Simulation summary

In6N4PAs (space group P3m1) was studied in r²SCAN, where its wavenumber of the lowest-lying optical phonon at the Brillouin zone centre (negative if imaginary) equals 32.46 cm^-1.
K(HF)(H2PO4) (space group P21/c) was studied in r²SCAN, where its electron density-of-states effective mass equals 0.55 mₑ, its conduction band effective density of states Nc at 300 K equals 1e+19 cm^-3, its energy separation to the next conduction band equals 0.96 eV, its hole effective mass equals 7.4 mₑ, its hole DOS effective mass equals 8.3 mₑ and its valence-band effective DOS at 300 K equals 6e+20 cm^-3.
The neutral point defect Te_i in Pt5S4Se3Te3 (space group P3m1) (supercell size: 45 atoms) was studied in HSEsol, where its N(E) within ~0.4 eV of EF equals 0.187 states/eV per atom.
Within r²SCAN, PrIr2B2 (space group Fddd) is found to have a mean interband ε″ (800–2500 nm) of 19.
Within r2SCAN+rVV10, MnFeGa (space group Pnma) is found to have a DFT (r2SCAN+rVV10) work of adhesion to the zinc (0001) surface of 2.34 J/m², an interfacial energy γ with the zinc (0001) surface calculated using r2SCAN+rVV10 of 0.19 J/m² and a wetting ratio with the zinc (0001) surface calculated using r2SCAN with the rVV10 van der Waals correction of 1.968.
The (001) surface of BaCdO2 (space group Pnma) was studied in r²SCAN, where its specific surface energy equals 0.9 J/m².
Within r2SCAN+rVV10 with HSE06 band edges, P-43m Cu3NbSe4(110) on P63/mmc WSe2(0001) is found to have a ΔEv (Cu3NbSe4 relative to WSe2) of 0.348 eV and a ΔEc (Cu3NbSe4 relative to WSe2) of 1.08 eV.
Within r2SCAN with HSE06 band edges, the point defect V_O in alpha-quartz-type gallium arsenate (space group P3121) (Wyckoff site 6c, atomic coordinates 0.1, 0.7, 0.79) (remark: further charges may be stable) is found to have a (0/2+) defect level above the top of the valence band of 2.56 eV and a (0/2+) defect level below the bottom of the conduction band of 2.85 eV.
The point defect V_Na in NaCuZrS3 (space group Cmcm) was studied in DD-RSH-CAM, where its (−/0) defect level above the top of the valence band equals 0.00 eV and its (−/0) defect level below the bottom of the conduction band equals 1.74 eV.
C14H19NO4 (space group P-1) was studied in r2SCAN+rVV10, where its energy above the convex hull equals 262 meV per atom, its cohesive energy of the solid equals 4.62 eV atom⁻¹ and its ρ_calc equals 1.39 g/cm3.
Within r2SCAN+rVV10, Ti2TeSe3 (space group Pm) is found to have a C44 of 13.1 GPa, a C55 of 12.0 GPa, a C66 of 39.7 GPa, a C15 of 3.6 GPa, a C25 of -3.8 GPa and a C35 of 0.1 GPa.
Mg4HgO5 (space group P63/mmc) was studied in r2SCAN+rVV10, where its magnetic moment per atom equals 0.0 μB per atom.